Calculated properties

Zr3Ag2Zn (P4/mmm) was studied in r²SCAN, where its ε″ (interband, 0.5 eV) equals 59, its ε″ (interband, 0.75 eV) equals 55, its ε″ (interband, 1 eV) equals 42, its ε″ (interband, 1.25 eV) equals 31, its ε″ (interband, 1.5 eV) equals 24 and its ε″ (interband, 2 eV) equals 17. RbNaOsO4 (I-4) was studied in r²SCAN, where its electron density-of-states effective mass equals 3.6 m_e, its effective conduction band density of states (300 K) equals 1.7e+20 per cm³, its energy difference between the first and second conduction bands equals 0.50 eV, its hole mass equals 25 m_e, its density of states effective mass of holes equals 28 m_e and its effective density of states in the valence band at 300 K equals 3.7e+21 per cm³.